Computed values

Within HSE06+BSE, a two-dimensional (2D) nanosheet of monoclinic CoTeI (C2/m) (thickness 1 layer) is found to have a binding energy of the first direct exciton of 0.550 eV and a lowest dipole-allowed exciton energy of 1.117 eV.
M'-type YTaO4 (under biaxial strain of +2% in the (100) plane) was studied in HSE06+BSE, where its binding energy of the first direct exciton equals 1.080 eV and its real part of the complex refractive index at 589 nm with excitonic effects equals 2.177.
Within HSE06+BSE, LuScCl4Br2 (C2) (remark: doubtful) is found to have a binding energy of the first direct exciton of 1.488 eV, a lowest dipole-allowed exciton energy of 3.777 eV and a real part of the complex refractive index at 589 nm with excitonic effects of 2.045.
tetragonal LuScO2S (P4mm) (in the LaScO2S lattice) was studied in HSE06+BSE (remark: doubtful), where its binding energy of the first direct exciton equals 0.376 eV and its real part of the complex refractive index at 589 nm with excitonic effects equals 2.396.
Within HSE06+BSE, YbOCl (R-3m) (-3% uniaxial strain along [11-20]) is found to have a binding energy of the first direct exciton of 0.875 eV, a lowest dipole-allowed exciton energy of 5.820 eV and a real part of the complex refractive index at 589 nm with excitonic effects of 1.986.
In the lab, TiZrO4 (Pbcn) shows a refractive index of 2.2 (film, at 500 nm). Within HSE06+BSE, monoclinic TiZrO4 (C2/m) is found to have a binding energy of the first direct exciton of 0.874 eV, a lowest dipole-allowed exciton energy of 4.078 eV, a strong-absorption onset (α = 10 μm⁻¹) of 3.955 eV, a R at 589 nm of 15.16 % and a refractive index at 589 nm of 2.276.
Measurements on YVO4 (tetragonal, I41/amd) at ambient pressure find a refractive index of 2.1 (single crystal, average index). Within HSE06+BSE, scheelite-type YVO4 (I41/a) (at 3 GPa) is found to have a binding energy of the first direct exciton of 1.006 eV, a lowest dipole-allowed exciton energy of 3.846 eV and a real part of the complex refractive index at 589 nm with excitonic effects of 2.264.
monoclinic Sr2CdC3N6 (C2/m) was studied in HSE06+BSE, where its binding energy of the first direct exciton equals 1.014 eV and its real part of the complex refractive index at 589 nm with excitonic effects equals 1.953.
Within G0W0+BSE, monoclinic Sr2Hf3O8 (C2/m) is found to have a binding energy of the first direct exciton of 0.939 eV, a lowest dipole-allowed exciton energy of 5.926 eV and a real part of the complex refractive index at 589 nm with excitonic effects of 1.936.
Within HSE06+BSE, cubic LiVF6 (Fm-3m) is found to have a binding energy of the first direct exciton of 3.724 eV and a lowest dipole-allowed exciton energy of 2.676 eV.
tetragonal Ba4Hf3O10 (I4/mmm) was studied in HSE06+BSE, where its binding energy of the first direct exciton equals 0.468 eV, its lowest dipole-allowed exciton energy equals 4.844 eV and its real part of the complex refractive index at 589 nm with excitonic effects equals 2.119.
tetragonal Rb2ZnF4 (I4/mmm) (in the Rb2CdF4 lattice) was studied in HSE06+BSE, where its binding energy of the first direct exciton equals 2.342 eV, its lowest dipole-allowed exciton energy equals 5.566 eV and its real part of the complex refractive index at 589 nm with excitonic effects equals 1.488.